[HSE06] α-quartz O2Si, substitutional S impurity at the O site complexed with the O vacancy (S(O)–V(O)) (remark: S_O–v_O(+2) has rearranged away from the named sites; S_O–v_O(+2) may not be converged): metastable double donor level (+2/+1) above E_v = 3.63 eV, metastable double donor level (+2/+1) below E_c = 4.15 eV
[HSE06] S2Sb2Se in No. 166: optical dielectric constant = 16.1, RI = 4.02, birefringence magnitude = 1.322, reflectance in the transparent region below the gap = 0.362, high-frequency polarizability α_∞ = 25.2 Å³ per formula unit